{"formula": "ferrosoferric oxide (Fe3O4)", "sg": "P2/m", "xc": "r²SCAN+U", "electron effective mass along the b axis [m_e]": 1.5, "m_e* at 20° from c [m_e]": 9.3, "m_e* at 20° from the (100) plane normal [m_e]": 21}
{"formula": "KGaI2", "sg": "Cm", "xc": "r²SCAN+rVV10", "electron effective mass along the b axis [m_e]": 0.26, "electron effective mass along a [m_e]": 0.27, "electron effective mass perpendicular to the ab plane [m_e]": 1.1}
{"formula": "Mn2FeWO6", "sg": "P1", "xc": "r²SCAN+U", "m_e* at 38° from the (100) plane normal [m_e]": 1.9, "electron effective mass at 26° from the a axis [m_e]": 3.1, "electron effective mass at 2° from c* [m_e]": 15}
{"formula": "C8H16CuIN2", "sg": "C222_1", "xc": "r²SCAN+rVV10", "electron effective mass along the c axis [m_e]": 0.84, "electron effective mass along the b axis [m_e]": 1.4, "electron effective mass along a [m_e]": 3.9}
{"formula": "SrPbSiO4", "sg": "P2_12_12_1", "xc": "r²SCAN", "electron effective mass along a [m_e]": 0.61, "electron effective mass along the c axis [m_e]": 1.6, "electron effective mass along the b axis [m_e]": 6.8}
{"formula": "RaU(PO4)2", "sg": "C2/c", "xc": "r²SCAN+U", "electron effective mass along the c axis [m_e]": 28}
{"formula": "ZnIn2Cl8", "sg": "C2/m", "xc": "r²SCAN+rVV10", "electron effective mass along the b axis [m_e]": 0.42, "m_e* at 9° from c [m_e]": 0.50, "m_e* at 9° from the (100) plane normal [m_e]": 0.53}
{"formula": "BiSb3S6", "sg": "P2_1/m", "xc": "r²SCAN+rVV10", "electron effective mass along the b axis [m_e]": 0.24, "m_e* at 3° from c [m_e]": 0.35, "m_e* at 3° from the (100) plane normal [m_e]": 2.2}
{"formula": "FrNa2Bi", "sg": "Pmmn", "xc": "r²SCAN+rVV10", "electron effective mass along a [m_e]": 0.058, "electron effective mass along the c axis [m_e]": 0.074, "electron effective mass along the b axis [m_e]": 0.10}
{"formula": "Sr3CoTaO7", "sg": "Fmm2", "xc": "r²SCAN+U", "electron effective mass along the b axis [m_e]": 0.30, "electron effective mass along a [m_e]": 0.31}
{"formula": "KNa2VBr6", "sg": "R3", "xc": "r²SCAN+U+rVV10", "electron eff. mass (ab plane) [m_e]": 7.8, "electron effective mass along the c axis [m_e]": 7.4}
{"formula": "strontium lanthanum gallate (SrLaGaO4)", "sg": "Cmcm", "xc": "r²SCAN", "electron effective mass along the c axis [m_e]": 0.57, "electron effective mass along a [m_e]": 0.57, "electron effective mass along the b axis [m_e]": 0.90}